Simulation summary

Formula, Symmetry, Theory, Result
hexagonal GaAu2Cd, "P63/mmc, hexagonal", DFT-r2SCAN, unit-cell volume (Z = 2) 150.3 Å³; volume per atom 18.79 Å³
PbCd2Se3, Imm2, DFT-PBEsol, unit-cell volume (Z = 2) 376.1 Å³
Al4SiC4, P63mc, DFT-r2SCAN, unit-cell volume (18 atoms) 201.6 Å³
Ta2V3Si, P63/mmc, DFT-r2SCAN, unit-cell volume (12 atoms) 174.6 Å³
rhombohedral ordered Hf0.5Ti0.5N, "R-3m, rhombohedral", DFT-r2SCAN, unit-cell volume (hexagonal axes) 127.3 Å³; number of atoms in the cell 12
monoclinic AuLuCaTe3, "P21/m, monoclinic", r2SCAN+rVV10, unit-cell volume 341.0 Å³; number of formula units Z 2; volume per atom 28.42 Å³
HfOS, P213, r2SCAN+rVV10, unit-cell volume (Z = 4) 181.7 Å³; volume per atom 15.14 Å³
tetragonal ZnRh6Cr, "P4/mmm, tetragonal", DFT-r2SCAN, unit-cell volume (8 atoms) 108.6 Å³
cubic Ag8SO3, "F-43m, cubic", DFT (LDA), unit-cell volume 897.1 Å³; number of formula units Z 4
monoclinic SnPdSr4, "C2/c, monoclinic", DFT-r2SCAN, unit-cell volume (24 atoms) 917.8 Å³
rhombohedral SnPbO3, "R-3, rhombohedral", r2SCAN+rVV10, "unit-cell volume (hexagonal axes, 30 atoms) 491.7 Å³"
orthorhombic MgB2O4, "Ama2, orthorhombic", DFT-r2SCAN, unit-cell volume 224.8 Å³; number of formula units Z 4
orthorhombic NbW, "Cmmm, orthorhombic", WC, unit-cell volume 66.01 Å³; number of atoms in the cell 4; volume per atom 16.50 Å³
tetragonal BePr2Sb4, "P-4m2, tetragonal", r2SCAN+rVV10, unit-cell volume (Z = 1) 184.9 Å³
gamma-LiFeO2, I41/amd, DFT-r2SCAN, unit-cell volume (16 atoms) 141.9 Å³
YGaN2, R-3m, DFT-HSE06, unit-cell volume (hexagonal axes) 142.1 Å³; number of atoms in the cell 12; volume per atom 11.85 Å³